DFT results

CuS [Pmmn]
functional: rVV10
unit cell volume (Z = 2): 71.34 Å³
volume per atom: 17.84 Å³

Y2NiPd3Ga4 [P-4m2]
functional: r2SCAN
unit cell volume (10 atoms): 178.1 Å³
volume per atom: 17.81 Å³

Al2PAs [P3m1]
functional: GFN1-xTB (tight binding)
unit cell volume (12 atoms): 258.1 Å³

Cs2KLuCl6 [Fm-3m]
functional: r²SCAN+rVV10
unit cell volume: 1320 Å³
number of formula units Z: 4

Cd4Hf3SnO12 [P-1]
functional: PET-OMat-S (machine-learned potential)
unit cell volume (Z = 1): 254.3 Å³

half-Heusler YPtBi
functional: r²SCAN+rVV10
unit cell volume: 297.4 Å³
number of formula units Z: 4
volume per atom: 24.78 Å³

1T-Li2MnO2
functional: r²SCAN+U
unit cell volume (5 atoms): 45.80 Å³

TaCo3Al2 [P4/mmm]
functional: PBEsol
unit cell volume: 72.27 Å³
number of atoms in the cell: 6
volume per atom: 12.04 Å³